crystal & symmetry & functional & result \\
\hline
Sc$_2$Au$_4$ZnAl & Pmma & r2SCAN & unit cell volume (16 atoms) 291.5 Å³ \\
Rb$_3$NaV$_2$O$_7$ & C2/m & r2SCAN & unit cell volume 454.5 Å³; number of formula units Z 2 \\
Ni$_3$FeAl$_4$ & P4/mmm & HSE12s & unit cell volume (Z = 1) 92.34 Å³ \\
NbP$_2$ & P6/mmm & MS-B86bl & unit cell volume (3 atoms) 43.84 Å³ \\
MgCd$_7$Te$_8$ & F-43m & r2SCAN+rVV10 & unit cell volume 2204 Å³; number of formula units Z 4; volume per atom 34.44 Å³ \\
Zn$_8$S$_3$Se$_3$Te$_2$ & P3m1 & PBE+D3 & unit cell volume (16 atoms) 373.8 Å³ \\
BeClF & Cmc21 & r2SCAN & unit cell volume 206.6 Å³; number of formula units Z 4 \\
V$_{10}$CuAu & C2/m & HSE06 & unit cell volume (24 atoms) 318.9 Å³; volume per atom 13.29 Å³ \\
TiPd2Au4 & C2/m & EAM (force field) & unit cell volume 232.5 Å³; number of formula units Z 2 \\
AuGaF4 & Cmmm & r2SCAN+D3(BJ) & unit cell volume (12 atoms) 175.2 Å³ \\
In$_2$Ga$_3$Sb$_5$ & I-4m2 & PET-MAD-S 1.6+D3(BJ) (machine-learned potential) & unit cell volume 615.4 Å³; number of formula units Z 2 \\
BaGeSi & P-6m2 & r2SCAN & unit cell volume 80.76 Å³; number of atoms in the cell 3 \\